Calculated properties

When C3H5N7O5 (space group P21) is calculated with r²SCAN+SOC, the spin splitting ΔE_VB is 0.00 meV and the spin-splitting energy ΔE (CB) is 0.00 meV.
We ran r²SCAN on GdSiBO5 (space group P3_1, No. 144) and found that its total magnetic moment per atom is 0.9 μB/atom.
We ran a dielectric-dependent hybrid+SOC on a Ba0.5Sr0.5Sn0.5Ti0.5O3/BaTiO3 heterostructure (substrate: SrZrO3(001)) and found that its valence band discontinuity ΔE_v (positive if higher in the first layer) is -0.463 eV, its calculated energy gap of the first layer is 4.79 eV and its calculated energy gap of the second layer is 3.01 eV.
When MgAl2B28 (space group P1) is calculated with r²SCAN, the elastic stiffness C11 is 404 GPa, the elastic stiffness C12 is 80.7 GPa, the elastic stiffness C13 is 77.3 GPa, the elastic stiffness C22 is 408 GPa, the elastic stiffness C23 is 89.1 GPa and the elastic stiffness C33 is 465 GPa.
We ran r²SCAN+rVV10 shifted to the HSE06 gap on TlUBr6 (space group Cc, No. 9) and found that its n(0) is 1.97, its high-frequency relative permittivity is 3.90, its index of refraction n for 589 nm light is 2.06, its long-wavelength refractive-index anisotropy is 0.030, its birefringence at a wavelength of 589 nm is 0.037 and its Abbe coefficient is 13.
We ran r²SCAN+rVV10 on Ba4N2ClF (space group R-3m, No. 166) and found that its hull distance is 2 meV atom⁻¹, its cohesion energy is 4.43 eV per atom and its density is 5.29 g cm⁻³.
We ran r²SCAN on β-ZrSi (space group Cmcm) (at 600 K) and found that its 3rd-order/2nd-order force ratio in percent for thermal displacements with classical statistics is 17, its percent 4-phonon contribution to τ⁻¹ of heat-carrying phonons is 5 and its wave-like tunneling share of κ_L in percent is 1.
We ran r²SCAN shifted to the HSE06 gap on SrSiO3 (space group R-3c, No. 167) and found that its n(0) is 1.62, its high-frequency relative permittivity is 2.63, its index of refraction n for 589 nm light is 1.63, its long-wavelength refractive-index anisotropy is 0.014, its birefringence at a wavelength of 589 nm is 0.015 and its Abbe coefficient is 67. In the lab, SrSiO3 (monoclinic) shows a refractive index of 1.637 (at 589 nm, larger of two listed indices).
We ran r²SCAN+rVV10 shifted to the HSE06 gap on K2LaPrS4 (space group P2/m, No. 10) and found that its n(0) is 2.16, its high-frequency relative permittivity is 4.65, its index of refraction n for 589 nm light is 2.26, its long-wavelength refractive-index anisotropy is 0.119, its birefringence at a wavelength of 589 nm is 0.149 and its Abbe coefficient is 14.
We ran r²SCAN on LiLaZr2N4 (space group Cmcm, No. 63) and found that its La 5d PDOS per atom integrated over occupied states is 1.4, its occupied La 5d band centre relative to the VBM is -2.40 eV, its La 4f PDOS per atom integrated over occupied states is 0.2, its occupied La 4f band centre relative to the VBM is -1.48 eV, its Zr 4d PDOS per atom integrated over occupied states is 2.1 and its occupied Zr 4d band centre relative to the VBM is -2.82 eV.
We ran r²SCAN on KFeAlH6 (space group P312, No. 149) and found that its average electron effective mass is 1.50 m_e.
We ran r²SCAN on SrMgGe (space group P4/nmm, No. 129) (temperature: 300 K) and found that its a-axis κ_ph within one 100 nm crystallite is 3.7 W/(m·K), its single-grain lattice thermal conductivity κ_l (b axis, 100 nm grain) is 3.7 W/(m·K) and its κ_L ∥ c (within one 100 nm grain) is 3.0 W/(m·K).